Formula & Space group & Theory & Remark & Result \\
\hline
PrOCl & P4/nmm & LDA & other calculations of this phase find no net moment & net magnetic moment 2.00 μB/formula unit \\
CuInTe$_2$ & I$\bar{4}$2d & r2SCAN & - & total magnetic moment per formula unit 0.00 μB \\
NiFeHfO5 & Pna21 & r2SCAN+U & - & magnetic moment 0.00 μB/formula unit \\
Pt$_2$ZnAl & P4/mmm & r2SCAN & - & net magnetic moment 0.00 μB per formula unit \\
Sr$_{10}$Cu$_5$WMo$_4$O$_{30}$ & C2/m & r2SCAN & - & magnetic moment per formula unit 0.00 μB \\
LaBiTiAlO$_6$ & R3 & TPSS & another spin order may be lower & magnetic moment 0.98 μB/formula unit \\
Zr$_5$TiN$_2$ & Pmma & r2SCAN & - & net magnetic moment 0.00 μB/formula unit \\
MnFePtCo & Imm2 & LDA & - & magnetic moment 0.00 μB per formula unit \\
L10 FePt & P4/mmm & MS2 & in its own antiferromagnetic order & total magnetic moment per formula unit 0.00 μB \\
CrAu2 & Pnma & r2SCAN & - & net moment 0.00 μB/formula unit \\
Ta$_3$MnFe$_2$ & P4/mmm & optB88-vdW & doubtful & total magnetic moment 1.71 μB per formula unit \\
Ho$_2$InSe & Cmcm & r2SCAN & 4f moments left out & magnetic moment 0.00 μB/formula unit \\
MoCo$_2$Ni & Pmm2 & PBEsol & another spin order may be lower & net moment per formula unit 2.03 μB \\
ZnMoF6 & C2/m & HSE06 & other calculations of this phase find no net moment & magnetic moment per formula unit 2.0 μB \\
FeRh$_4$AgGa$_2$ & P4/mmm & r2SCAN & - & total magnetic moment 4.85 μB per formula unit \\
Rb3Mo2F9 & R3m & r2SCAN+U & - & magnetic moment 0.00 μB/formula unit \\
Cs2Ca2Zn2Te7 & C2/m & r2SCAN+rVV10 & - & net moment 0.00 μB/formula unit \\
VCuZn$_2$ & P4/mmm & N12 & not the ground state & net magnetic moment per f.u. 0.94 μ_B \\
OH$_2$SeCl$_2$ & P1 & r2SCAN+rVV10 & - & total magnetic moment 0.00 μB per formula unit \\
RbSc$_2$Hf$_2$N$_5$ & R$\bar{3}$m & r2SCAN & - & magnetic moment 0.00 μB/formula unit \\
CuTiF$_6$ & C2/c & r2SCAN+U & - & magnetic moment 0.00 μB per formula unit \\
spinel HgCr$_2$Se$_4$ & - & OFR2 & - & total spin moment per formula unit 6.00 μB \\
half-Heusler ScNiBi & F-43m & PBE & - & net moment 0.00 μB/formula unit \\
B$_2$O$_2$NH & P2$_1$ & HSE06 & - & total magnetic moment 0.00 μB per formula unit \\
Ag$_2$CuAsSe$_4$ & I$\bar{4}$2m & r2SCAN+rVV10 & - & magnetic moment 0.00 μB per formula unit \\
Hf$_3$Nb$_2$Ga$_4$ & P6$_3$/mcm & r2SCAN & - & total spin moment 0.00 μB/formula unit \\
Co$_5$Pt$_6$Si & P4/mmm & r2SCAN & the magnetic order is undecided & total spin moment per formula unit 11.94 μB \\
ScRu$_2$Al & P4/mmm & r2SCAN & - & total magnetic moment 0.00 μB per formula unit \\
La$_2$MgZrO$_6$ & P2$_1$/m & r2SCAN & - & magnetic moment 0.00 μB per formula unit \\
K$_5$Cr$_8$S$_{16}$ & R$\bar{3}$m & r2SCAN & the magnetic order is undecided & net moment 21.00 μB/formula unit \\
Cs2AuMnCl6 & P-3m1 & PBEsol & another spin order may be lower & net moment per formula unit 4.25 μB \\
Mg$_2$Co$_2$AgZn$_5$ & P4/mbm & r2SCAN & - & magnetic moment per formula unit 0.00 μB \\